Simulation summary

According to r²SCAN, L12 Pt3Fe in Pm-3m, #221 has a shear modulus of 96 GPa and a Young's modulus of 255 GPa.
According to r²SCAN, brüggenite (Ca(IO3)2·H2O) has a shear modulus of 21.1 GPa, a Young's modulus of 52.7 GPa, a Poisson ratio of 0.25, a density of 4.26 g/cm³, a hydrostatic bulk modulus of 34.5 GPa and a universal anisotropy index of 0.15. As measured, it has a density of 4.25 g/cm³.
According to r²SCAN, monoclinic Y6C2NS3 in C2/m, #12 has a shear modulus of 82.6 GPa, a Young's modulus of 200 GPa, a Poisson ratio of 0.21, a density of 4.98 g/cm³, a hydrostatic bulk modulus of 116 GPa and a universal anisotropy index of 0.15.
At the r²SCAN level, rhombohedral Nb3TiCa3N8 in R-3m, #166 shows a shear modulus of 134 GPa, a Young's modulus of 324 GPa, a Poisson ratio of 0.21, a density of 4.95 g/cm³, a hydrostatic bulk modulus of 184 GPa and a universal anisotropy index of 0.24.